Computed values

Crystal	Space group	System	Method	Remark	Result	experiment
MoAl3	C2/m, monoclinic	evaluated at temperature T = 300 K	DFT (r2SCAN)	-	percentage ratio of third-order to harmonic forces under classical thermal sampling 12; 100 × τ_4ph⁻¹/τ_total⁻¹ for heat-carrying modes 3; wave-like tunneling share of κ_L in percent 4	-
TiMn5Co6	Immm, orthorhombic	-	DFT (r2SCAN)	-	resistivity–mean free path product along the worst axis 17.8 ×10⁻¹⁶ Ω m²; charge-current spin polarization P_j 46 %	-
NaLiCr2Se4	Imma	-	r2SCAN + spin-orbit coupling	-	spin-only saturation magnetization μ₀M_s 0.45 T	-
tetragonal CuAlTe2(103) on top of tetragonal AgAlSe2(103), fit 3	-	-	r2SCAN+rVV10	not checked against measurements	valence band offset ΔE_v (positive if lower in AgAlSe2) 1.08 eV; conduction band offset ΔE_c (positive if lower in AgAlSe2) 0.87 eV	-
Cd2SnSiAs4	I-42m, tetragonal	-	hybrid DFT (HSE06)	-	average volume per atom 26 A^3/atom	-
CrSi2-type TaGe2	-	Na on the Ta site (Na_Ta), x_Na = 11.1%	r2SCAN+SOC	-	mean density of states in a window of roughly ±0.4 eV centred on E_F 0.297 states/eV per atom	-
a-Lu0.9Ga0.1O1.5/GaN interface	-	-	r2SCAN with hybrid band edges	a learned potential made the glass; this method failed a lab check: barrier for electrons	conduction-edge offset (Lu0.9Ga0.1O1.5 relative to GaN) 0.964 eV	-
YScW2N6	C2/c	-	r2SCAN shifted to the HSE06 gap	-	photon energy at which the direct absorption coefficient reaches 1 μm⁻¹ 3.06 eV; calculated E_onset − E_g 0.10 eV; photon energy at which the direct absorption coefficient reaches 10 μm⁻¹ 3.34 eV; absorption coefficient at 589 nm from direct transitions 0.00 per μm; ideal solar cell efficiency η (thickness L = 0.5 μm, direct absorption) 3.7 %	-
Pb2(CO3)F2	Pbcn	-	DFT (r2SCAN)	-	elastic stiffness constant C11 100 GPa; elastic stiffness constant C12 54.7 GPa; elastic stiffness constant C13 45.7 GPa; elastic stiffness constant C22 94.6 GPa; elastic stiffness constant C23 39.2 GPa; elastic stiffness constant C33 59.4 GPa	-
CaPd2Bi2	P21/m, monoclinic	-	DFT (r2SCAN)	-	wavelength of the reflectance dip 440 nm; minimum reflectance of the dip 40 %	-
tetragonal InGaP2(001) [zincblende (100)]/tetragonal ZnSnP2(100), fit 2	-	-	r2SCAN+rVV10	-	separation work 2.35 J/m²; closest approach of atoms across the junction 2.36 Å	-
tetragonal Bi2O2Te(103) on top of cubic Ge(110), fit 2	-	-	r2SCAN+rVV10 with HSE06 band edges	-	valence band offset ΔE_v (positive if lower in Ge) -0.595 eV; conduction band offset ΔE_c (positive if lower in Ge) -1.06 eV	-
Co6NiPt5	Immm	-	DFT (r2SCAN)	-	calculated bandgap 0.0 eV	-
NaAtO3	Pnma, orthorhombic	-	DFT (r2SCAN)	-	energy above the hull (EAH) 0.0 meV/atom; density 6.60 g/cm3; ΔH_f (incl. SOC) -0.823 eV per atom	-
LaRhSi	Pnma	-	DFT (r2SCAN)	-	N(E_F) 0.22 per eV per atom	-
4H-CdTe	P63mc	-	DD-r2SCANH with spin-orbit coupling	-	calculated bandgap 1.6 eV	CdTe (β, F-43m): band gap = 1.44 eV (300 K)